DFT results

Within HISS, TiS in P-62m is found to have a cell volume of 98.20 Å³, a number of formula units Z of 3 and a volume per atom of 16.37 Å³.
Within r2SCAN, In$_{4}$Ti$_{8}$CN$_{3}$ in P$\bar{3}$m1, #164 is found to have a unit cell volume (Z = 1) of 232.0 Å³.
Within r2SCAN, W$_{3}$Ba$_{6}$O$_{14}$ in P3, #143 is found to have a cell volume V (23 atoms) of 417.6 Å³.
B4As3S4 in P-3 was studied in r2SCAN+rVV10, where its cell volume V (22 atoms) equals 395.1 Å³.
Within r2SCAN, MgAuScO3 in P21/m is found to have a volume of the unit cell (Z = 2) of 146.6 Å³ and a volume per atom of 12.22 Å³.
magnesium aluminum hydride (MgAl$_{2}$H$_{8}$) in P1, #1 was studied in r2SCAN+rVV10, where its cell volume equals 107.6 Å³, its number of atoms in the cell equals 11 and its volume per atom equals 9.780 Å³.
Al$_{3}$Cr$_{2}$Ta$_{4}$C$_{3}$ in C2/c, #15 was studied in r2SCAN, where its volume of the conventional unit cell equals 648.0 Å³ and its number of atoms in the cell equals 48.
InRhZr in P$\bar{6}$2m, #189 was studied in r2SCAN, where its volume of the conventional unit cell (9 atoms) equals 169.3 Å³.
Within MACE-MPA-0 (machine-learned potential), PtBaN in P4$_{2}$/mmc, #131 is found to have a cell volume V (Z = 2) of 127.2 Å³ and a volume per atom of 21.20 Å³.
Pt$_{3}$Co$_{2}$IrMo$_{2}$ in Pmm2, #25 was studied in PET-OMat-S (machine-learned potential), where its volume of the conventional unit cell equals 114.6 Å³, its number of atoms in the cell equals 8 and its volume per atom equals 14.33 Å³.
Within PET-OMat-S (machine-learned potential), Ni$_{3}$Te$_{4}$ in C2/m, #12 is found to have a unit cell volume (Z = 2) of 286.0 Å³.
Within r2SCAN, AcPtAl in P213 is found to have a volume of the conventional unit cell (12 atoms) of 308.0 Å³.
Au$_{2}$AgPd$_{2}$ in Cmmm, #65 was studied in r2SCAN, where its unit cell volume (20 atoms) equals 327.6 Å³.
Within r2SCAN, Pt$_{4}$Mg in Imma, #74 is found to have a unit-cell volume (Z = 4) of 311.4 Å³ and a volume per atom of 15.57 Å³.
Within PBE, ordered In$_{0.2}$Ga$_{0.4}$Al$_{0.4}$Sb$_{0.4}$As$_{0.6}$ in Cm, #8 is found to have a cell volume (20 atoms) of 543.5 Å³.
Ti3SnSi4S16 in I-4m2 was studied in PET-MAD-S 1.6+D3(BJ) (machine-learned potential), where its unit cell volume (48 atoms) equals 1082 Å³.